DFT results

We ran DFT-PBE on cubic ordered Cd₀.₂₅Zn₀.₇₅O in P4̄3m, cubic and found that its unit cell volume is 107.6 Å³, its number of atoms in the cell is 8 and its volume per atom is 13.45 Å³.
When rhombohedral Cs₃Ag₃As₂ in R3̄m, rhombohedral is calculated with PET-OMat-S+D3(BJ) (machine-learned potential), the unit cell volume (hexagonal axes, 24 atoms) is 781.9 Å³.
When InSb-I is calculated with DFT-PBE, the unit-cell volume (8 atoms) is 292.1 Å³.
We ran MACE-MPA-0 (machine-learned potential) on D03 Fe₃Ge and found that its cell volume V is 191.7 Å³ and its number of atoms in the cell is 16.
When trigonal Sc₂Ge₂Se₅ in P3̄m1, trigonal is calculated with r2SCAN+rVV10, the conventional cell volume (Z = 1) is 210.1 Å³ and the volume per atom is 23.34 Å³.
When MgGa in P-6m2 is calculated with DFT-r2SCAN, the unit-cell volume is 38.64 Å³ and the number of atoms in the cell is 2.
We ran B3LYP on cubic BeTe in F4̄3m, cubic and found that its unit cell volume (Z = 4) is 185.8 Å³ and its volume per atom is 23.23 Å³.
When trigonal HgMnSeTe in P3m1, trigonal is calculated with DFT-r2SCAN (remark: not the ground state), the unit cell volume is 366.8 Å³ and the number of formula units Z is 3.
We ran PET-OMat-S (machine-learned potential) on rhombohedral CdHgTe₂ in R3m, rhombohedral and found that its volume of the unit cell (hexagonal axes) is 440.4 Å³, its number of formula units Z is 3 and its volume per atom is 36.70 Å³.
When monoclinic K₂TbDySe₄ in P2/m, monoclinic is calculated with r2SCAN+rVV10, the volume of the unit cell is 228.1 Å³, the number of atoms in the cell is 8 and the volume per atom is 28.51 Å³.
When cubic ZnTe is calculated with DFT-PBEsol, the conventional cell volume is 223.1 Å³ and the number of formula units Z is 4.
We ran DFT-HSE06 on orthorhombic BiGaO₄ in Cmmm, orthorhombic and found that its conventional cell volume (Z = 2) is 139.6 Å³.
When monoclinic ScTi₂N₃ in C2/m, monoclinic is calculated with DFT-r2SCAN, the unit cell volume is 240.2 Å³ and the number of formula units Z is 4.
When monoclinic C₂₀H₁₄S₂ in P2₁/c, monoclinic is calculated with r2SCAN+rVV10, the unit cell volume is 699.1 Å³ and the number of atoms in the cell is 72.
We ran DFT-r2SCAN on rhombohedral NaSn₂S₄ in R3̄m, rhombohedral and found that its cell volume (hexagonal axes, 21 atoms) is 484.3 Å³ and its volume per atom is 23.06 Å³.
When Sc2IrCo in Fm-3m is calculated with DFT-r2SCAN, the unit-cell volume is 260.0 Å³ and the number of atoms in the cell is 16.
We ran DFT-r2SCAN on orthorhombic NbSi in Pnma, orthorhombic and found that its cell volume V (8 atoms) is 122.7 Å³.
We ran DFT-r2SCAN on monoclinic Cs₂Ac₂Se₃S in Pm, monoclinic and found that its cell volume V is 304.7 Å³ and its number of formula units Z is 1.
We ran DFT-PBE on tetragonal TeS₂ in P4₃2₁2, tetragonal and found that its conventional cell volume (Z = 4) is 339.4 Å³.
We ran DFT-PBEsol on tetragonal ThOS in P4/nmm, tetragonal and found that its cell volume (6 atoms) is 103.8 Å³.
When δ′-NbN in P6₃/mmc, hexagonal is calculated with DFT-HSE06, the cell volume (4 atoms) is 42.51 Å³ and the volume per atom is 10.63 Å³.
When MgCd3Te4 in Amm2 is calculated with DFT-r2SCAN, the conventional cell volume is 558.1 Å³ and the number of atoms in the cell is 16.
We ran DFT-PBEsol on HfV2Ga4 in I4/mmm and found that its cell volume V (14 atoms) is 208.0 Å³.
We ran AM05 on monoclinic Y₄ScAlN₆ in C2/m, monoclinic and found that its unit cell volume is 312.2 Å³ and its number of formula units Z is 2.
We ran BLYP on cubic elpasolite Cs₂KMnF₆ and found that its volume of the unit cell is 806.0 Å³ and its number of formula units Z is 4.
When trigonal CdZrCSe in P3m1, trigonal is calculated with MACE-MPA-0 (machine-learned potential), the unit cell volume is 92.82 Å³ and the number of formula units Z is 1.
When monoclinic RbLiPbS₂ in C2/m, monoclinic is calculated with r2SCAN+rVV10, the unit cell volume is 563.2 Å³ and the number of formula units Z is 4.
When tetragonal Tl₂CdGeSe₄ in I4̄2m, tetragonal is calculated with r2SCAN+rVV10, the volume of the conventional unit cell is 430.9 Å³ and the number of formula units Z is 2.
When trigonal PtCuAl₃ in P3m1, trigonal is calculated with DFT-r2SCAN, the conventional cell volume (Z = 1) is 77.02 Å³.
When trigonal WSb₂Se₅ in P3, trigonal is calculated with r2SCAN+rVV10, the volume of the conventional unit cell (Z = 4) is 840.0 Å³.
We ran DFT-PBE on orthorhombic ScTaO₄ in Cmc2₁, orthorhombic and found that its cell volume is 313.4 Å³ and its number of formula units Z is 4.
When triclinic Nb₃Te₂Br₄ in P1̄, triclinic is calculated with r2SCAN+D4, the unit-cell volume (18 atoms) is 487.3 Å³ and the volume per atom is 27.07 Å³.